calcium diiodide in R-3m, no. 166, two-dimensional (2D) nanosheet, N = 4 layers by r2SCAN+D3(BJ) => computed direct band gap 4.623 eV